With LAK, we obtain for LaNiRuIn2 (P4/nmm) a density of states within about 0.2 eV of the Fermi energy of 0.438 states/eV per atom. With r²SCAN, we obtain for ScNiGe (#189) a density of states within about 0.2 eV of the Fermi energy of 0.560 states/eV per atom. With PBEsol+D3(BJ), we obtain for Ga2B2As3Sb (#156) (+2% biaxial strain parallel to (10-10), zero out-of-plane strain) a density of states within about 0.2 eV of the Fermi energy of 0.198 states/eV per atom. With MS-PBEl, we obtain for Hf2TaNiSi4 (#25) a density of states within about 0.2 eV of the Fermi energy of 0.502 states/eV per atom.